Calculated properties

[PBEsol] HfSnPtS6 in P3m1: calculated smallest direct gap = 1.373 eV
[HSE06] Sr2ZnPbTe4 in P2/m: calculated smallest direct gap = 1.425 eV